DFT results

GGA-PBEsol run on Cs2SnP2 (Ibam, #72) finished: volume of the conventional unit cell = 723.7 Å³, number of atoms in the cell = 20
PBE+U run on K2In2V2O7 (P1, #1) finished: volume of the conventional unit cell = 188.0 Å³, number of atoms in the cell = 13
r2SCAN+SOC run on LiLuZn (P-62m, #189) finished: volume of the conventional unit cell (Z = 3) = 178.8 Å³, volume per atom = 19.87 Å³
GGA-PBEsol run on HfWO4 (P4/mmm, #123) finished: volume of the conventional unit cell = 61.08 Å³, number of atoms in the cell = 6